{"compound": "CaZn2F6", "space_group": "Pbcn", "method": "r²SCAN", "total magnetic moment [μB/formula unit]": 0.00}
{"compound": "Sc3LaS6", "space_group": "P2_1/m, monoclinic", "method": "r2SCAN+rVV10", "total magnetic moment [μB/formula unit]": 0.00}
{"compound": "indium monosulfide", "space_group": "P6_3/mmc, hexagonal", "method": "r²SCAN", "total magnetic moment [μB/formula unit]": 0.00}
{"compound": "Na3PtH5", "space_group": "Imm2", "method": "r²SCAN", "total magnetic moment [μB/formula unit]": 0.00}
{"compound": "Li3Co5O10", "space_group": "C2/m", "method": "r2SCAN+U", "total magnetic moment [μB/formula unit]": 0.00}
{"compound": "Hf9Mo4Ni", "space_group": "P63/mmc", "method": "r²SCAN", "total magnetic moment [μB/formula unit]": 0.00}
{"compound": "CaBaGeO4", "space_group": "Pnma, orthorhombic", "method": "r²SCAN", "total magnetic moment [μB/formula unit]": 0.00}
{"compound": "AlNiLi2", "space_group": "F-43m, cubic", "method": "r²SCAN", "total magnetic moment [μB/formula unit]": 0.00}
{"compound": "Ti8O13", "space_group": "R-3, rhombohedral", "method": "HSE", "total magnetic moment [μB/formula unit]": 6.00}
{"compound": "Na3Ac2USe6", "space_group": "C2/m", "method": "r2SCAN+rVV10", "total magnetic moment [μB/formula unit]": 3.0}
{"compound": "Ni7CuSi16", "space_group": "Fm-3m", "method": "r²SCAN", "total magnetic moment [μB/formula unit]": 0.00}
{"compound": "Cr2TiSnO8", "space_group": "Imm2", "method": "r2SCAN+U", "total magnetic moment [μB/formula unit]": 4.00}
{"compound": "Co5MgLa2B2", "space_group": "P4/mbm, tetragonal", "method": "r²SCAN", "total magnetic moment [μB/formula unit]": 0.54}
{"compound": "InYRaO4", "space_group": "Pca2_1, orthorhombic", "method": "HSE", "total magnetic moment [μB/formula unit]": 0.00}
{"compound": "NbSr", "space_group": "P-3m1, trigonal", "method": "r²SCAN", "remark": "the magnetic order is undecided", "total magnetic moment [μB/formula unit]": 0.00}
{"compound": "MnMg2BiO6", "space_group": "P1, triclinic", "method": "r2SCAN+U", "total magnetic moment [μB/formula unit]": 0.00}
{"compound": "MgMnRhPt", "space_group": "F-43m", "method": "HSE", "total magnetic moment [μB/formula unit]": 4.83}
{"compound": "alpha-quartz beryllium fluoride", "method": "r2SCAN+rVV10", "total magnetic moment [μB/formula unit]": 0.00}
{"compound": "sarcopside-type ferrous phosphate", "method": "r2SCAN+U", "remark": "the magnetic order is undecided", "total magnetic moment [μB/formula unit]": 4.00}
{"compound": "UNaBr6", "space_group": "C2, monoclinic", "method": "r2SCAN+U", "total magnetic moment [μB/formula unit]": 0.00}
{"compound": "body-centered orthorhombic beryllium hydride", "method": "HSE", "total magnetic moment [μB/formula unit]": 0.00}
{"compound": "MnCuLa2S5", "space_group": "Cmc2_1, orthorhombic", "method": "r²SCAN", "total magnetic moment [μB/formula unit]": 4.00}
{"compound": "CrTiN2", "space_group": "C2/m, monoclinic", "method": "GGA-PBEsol", "remark": "another spin order may be lower", "total magnetic moment [μB/formula unit]": 2.03}
{"compound": "Fe8ZrHf3", "space_group": "R3m, rhombohedral", "method": "GGA-PBEsol", "remark": "another spin order may be lower", "total magnetic moment [μB/formula unit]": 12.00}